Calculated properties

r2SCAN+rVV10 predicts that Na$_{2}$ScNpTe$_{4}$ in P2/m has a sizes of spin moments (with spin-orbit coupling, Np) of 3.64 μB. DFT (r2SCAN) predicts that TiTa$_{2}$B$_{4}$ in Immm has a reflectance (450 nm) of 46 %, a reflectance (550 nm) of 51 %, a reflectance (633 nm) of 52 % and a reflectance (650 nm) of 53 %. DFT (r2SCAN) gives Ni$_{3}$ZnSi$_{2}$ in P1 a volume of 11.3 Å³ per atom. hybrid DFT (HSE06) predicts that the (0 1 0) facet of Mg$_{2}$La$_{3}$Au$_{3}$Sn in Amm2 (film thickness 13.1 Å) has a work function of 3.00 eV. DFT-PBEsol predicts that SrPt2ZnCd in I-4m2 (on the lattice of SrPt2ZnIn) has a resistivity at 300 K of 13.8 μΩ cm. DFT (r2SCAN) gives Ba$_{2}$CuF$_{7}$ in C2/c a bulk over shear modulus of 2.38, a longitudinal sound speed of 3.95 km/s, a transverse sound speed of 2.05 km/s, a mean sound speed of 2.29 km/s, a Debye temperature of 272 K and a minimum lattice thermal conductivity of 0.71 W/(m K). DFT (r2SCAN) predicts that MgTi$_{2}$Mo in P4/mmm has a plasma frequency of 3.44 eV, a rms Fermi velocity of 3.10 ×10⁵ m/s, a resistivity times mean free path of 13.9 ×10⁻¹⁶ Ω m², a lowest plasma frequency of 3.07 eV, a highest plasma frequency of 3.61 eV and a resistivity times mean free path along best axis of 12.6 ×10⁻¹⁶ Ω m². DFT (r2SCAN) gives MoSi2-type FeAl$_{2}$ in I4/mmm a rms displacement along one axis at 298 K (Fe) of 0.059 Å and a rms displacement along one axis at 298 K (Al) of 0.068 Å. r2SCAN+rVV10 gives Na3PdBr6 in R-3 a resistivity times mean free path along worst axis of 134 ×10⁻¹⁶ Ω m² and a spin polarisation of current of 99 %. RPBE gives the (1 1 1) facet of Bi$_{2}$Ir$_{2}$O$_{7}$ in Fd$\bar{3}$m (remark: on the second side of (111), C next to Ir, H to Ir and O) a barrier to splitting gaseous CH4 in RPBE of 1.012 eV and a transition-state energy for splitting CH4 in RPBE of 1.01 eV. DFT (r2SCAN) predicts that Y$_{3}$Rh$_{9}$Sn$_{3}$P$_{2}$ in P$\bar{6}$2m has a nearest neighbours (Rh–P) of 2.39 Å, a nearest neighbours (Rh–Sn) of 2.71 Å and a nearest neighbours (Y–Rh) of 2.87 Å. DFT (r2SCAN) predicts that SrZn$_{4}$Si$_{3}$ in P4/mmm has a shear modulus of 42.2 GPa, a Young's modulus of 107 GPa, a Poisson ratio of 0.27, a density of 4.98 g/cm³, a hydrostatic bulk modulus of 75.9 GPa and a universal anisotropy index of 0.35. HSE06+SOC gives InI in Cmcm a undoped Seebeck coefficient (900 K) of -38 μV/K. r2SCAN+rVV10 predicts that amorphous Ta59Hf41 oxide (remark: a learned potential made the glass) has an electronic dielectric constant of 4.25 and a static dielectric constant of 18.8. DFT (r2SCAN) predicts that the (010) surface of KAuS5 in Ibam (ending in S over 2 S and AuS2) has a surface energy of 0.15 J/m². DFT (r2SCAN) gives K$_{3}$AgZn$_{2}$F$_{9}$ in P$\bar{3}$m1 a resistivity times mean free path along worst axis of 292 ×10⁻¹⁶ Ω m² and a spin polarisation of current of -100 %. DFT (r2SCAN) gives Mg$_{2}$Zr$_{2}$Ag in I4/mmm a field gradient Vzz (Mg) of -0.47 ×10²¹ V/m², a field gradient's asymmetry (Mg) of 0.00, a quadrupole coupling size (Mg) of 2.28 MHz, a highest NQR line (Mg) of 0.685 MHz, a field gradient Vzz (Zr) of -0.49 ×10²¹ V/m² and a field gradient's asymmetry (Zr) of 0.00. PET-MAD-S 1.6 (machine-learned potential) predicts that a Mg-on-Ti substitution (Mg$_{\mathrm{Ti}}$) (13-fold site) in ZrTi$_{3}$Ru$_{2}$ in P4/mmm (1 out of 12) has a substitution energy of 0.49 eV. DFT (r2SCAN) predicts that CoRh$_{2}$Ir in I$\bar{4}$m2 has a sizes of spin moments (with spin-orbit coupling, Co) of 2.15 μB, a sizes of spin moments (with spin-orbit coupling, Ir) of 0.30 μB and a net spin moment (with spin-orbit coupling) of 2.76 μB per formula unit. DFT (r2SCAN) predicts that YPd2ZnGa2 in P-3m1 has a formation energy of -0.71 eV per atom. DFT-PBEsol gives BeO in F$\bar{4}$3m (remark: doubtful: two programs disagree under PBEsol) a mean linear thermal expansion coefficient at 300 K of 4.329 10⁻⁶/K and a mean Grüneisen parameter at 300 K of 0.913. In the lab, BeO (P63mc) shows a linear thermal expansion coefficient of 9 10⁻⁶/K (mean value). In the lab, BeO (bromellite, P63mc) shows a Grüneisen parameter of 1.27 (298 K). r2SCAN, for the best-conducting or the mean polarisation predicts that Cu$_{4}$MnTe$_{4}$ in C2/m (wavelength: 633, thickness: 10) (remark: above a zero of ε1 at 1.58 eV that is too damped to count) has an energy of the lowest plasmon for the best-conducting or the mean polarisation of 15.68 eV. DFT (r2SCAN) predicts that Mg$_{5}$Ga$_{2}$ in Ibam has a plasma frequency of 5.08 eV, a rms Fermi velocity of 7.76 ×10⁵ m/s, a resistivity times mean free path of 15.8 ×10⁻¹⁶ Ω m², a lowest plasma frequency of 4.97 eV, a highest plasma frequency of 5.27 eV and a resistivity times mean free path along best axis of 14.9 ×10⁻¹⁶ Ω m². r2SCAN, from the Fermi surface predicts that ScTi$_{2}$N$_{2}$ in Immm has a mean plasma frequency of 3.96 eV.